DFT-PBEsol gives NiBaSi2 [R3m] an elastic Debye temperature of 336.1 K.

DFT-PBEsol predicts that Ta3MoAsP3 [Amm2] has an elastic Debye temperature of 459.6 K.

DFT-PBEsol predicts that W2VTiN4 [Amm2] has an elastic Debye temperature of 738.0 K.

Experiment gives FeNi3 (phase not stated) a Debye temperature of 400 K (calorimetric, approximate value, specific heat). PET-OMat-S (machine-learned potential) predicts that FeNi3 [P63/mmc] has an elastic Debye temperature of 478.3 K.

DFT-HSE06 predicts that Al2AgCuS2Te2 [P1] has an elastic Debye temperature of 263.4 K.

DFT-r2SCAN predicts that Ni2Co2Mn [C2/m] (remark: doubtful) has an elastic Debye temperature of 420.3 K.

SevenNet-0 (machine-learned potential) gives Sc4S3O5 [Cm] an elastic Debye temperature of 386.4 K.

DFT-HSE06 predicts that ZrSc2Mg [P4/mmm] has an elastic Debye temperature of 374.1 K.

DFT-PBEsol predicts that NiCaSi3 [Cmmm] has an elastic Debye temperature of 571.8 K.

DFT-HSE06 gives TlYSTe [R3m] an elastic Debye temperature of 163.3 K.

DFT-PBEsol predicts that BaAg2Al [R-3m] has an elastic Debye temperature of 203.5 K.

optB88-vdW gives Ag2Te2Se [C2/m] an elastic Debye temperature of 113.7 K.